First-principles data

At the HSE06 level, Y3Cu2Ag [P4/mmm] shows a unit cell volume of 133.6 Å³ and a number of atoms in the cell of 6.

According to PBEsol, SrRh2B2N [I4/mmm] has a volume of the conventional unit cell of 147.9 Å³ and a number of formula units Z of 2.